At the r²SCAN level, half-Heusler LiZnAs [F-43m] (at 300 K) shows a frequency below which heat is carried (50%) of 69 cm-1 and a frequency below which heat is carried (90%) of 122 cm-1.

At the r²SCAN level, Be2TeSe [P-4m2] (at 300 K) shows a frequency below which heat is carried (50%) of 78 cm-1 and a frequency below which heat is carried (90%) of 143 cm-1.

At the r²SCAN level, melanothallite (Cu2OCl2) (temp. 600 K) shows a frequency below which heat is carried (50%) of 47 cm-1 and a frequency below which heat is carried (90%) of 181 cm-1.

According to r2SCAN+rVV10, Nb2PdSe2S4 [C2/m, No. 12] (temp. 600 K) has a frequency below which heat is carried (50%) of 53 cm-1 and a frequency below which heat is carried (90%) of 147 cm-1.

At the r²SCAN level, PdPtF6 [P2_1/c, No. 14] (temp. 300 K) shows a frequency below which heat is carried (50%) of 49 cm-1 and a frequency below which heat is carried (90%) of 93 cm-1.

According to r²SCAN, CaNbSbO6 [P-31c, No. 163] (temp. 600 K) has a frequency below which heat is carried (50%) of 63 cm-1 and a frequency below which heat is carried (90%) of 200 cm-1.

According to r2SCAN+rVV10, Mg2Al2Se3S2 [P-3m1, No. 164] (temp. 300 K) has a frequency below which heat is carried (50%) of 73 cm-1 and a frequency below which heat is carried (90%) of 126 cm-1.

At the r2SCAN+rVV10 level, Ba3In2As4 [C2/c] (at 600 K) shows a frequency below which heat is carried (50%) of 27 cm-1 and a frequency below which heat is carried (90%) of 82 cm-1.

At the r2SCAN+rVV10 level, Ba2YInS5 [Cmc2_1, No. 36] (temp. 300 K) shows a frequency below which heat is carried (50%) of 41 cm-1 and a frequency below which heat is carried (90%) of 110 cm-1.

At the r2SCAN+U level, CrSnSbO6 [P42nm] (at 300 K) shows a frequency below which heat is carried (50%) of 85 cm-1 and a frequency below which heat is carried (90%) of 187 cm-1.

At the r²SCAN level, YNb3S6 [P6_3/mcm, No. 193] (temp. 300 K) shows a frequency below which heat is carried (50%) of 75 cm-1 and a frequency below which heat is carried (90%) of 157 cm-1.

At the r2SCAN+rVV10 level, PtAsS4 [C2/m, No. 12] (temp. 600 K) shows a frequency below which heat is carried (50%) of 58 cm-1 and a frequency below which heat is carried (90%) of 142 cm-1.

At the r²SCAN level, MnCr2Se3S [Cm, No. 8] (temp. 600 K) shows a frequency below which heat is carried (50%) of 62 cm-1 and a frequency below which heat is carried (90%) of 129 cm-1.

According to r²SCAN, cubic TiAl3 (temp. 300 K) has a frequency below which heat is carried (50%) of 191 cm-1 and a frequency below which heat is carried (90%) of 287 cm-1.

According to r²SCAN, MgZn2(AsO4)2 [P2_1/c, No. 14] (temp. 300 K) has a frequency below which heat is carried (50%) of 50 cm-1 and a frequency below which heat is carried (90%) of 194 cm-1.

According to r2SCAN+rVV10, Ba2MnHfSe5 [Cmc21] (at 300 K) has a frequency below which heat is carried (50%) of 30 cm-1 and a frequency below which heat is carried (90%) of 85 cm-1.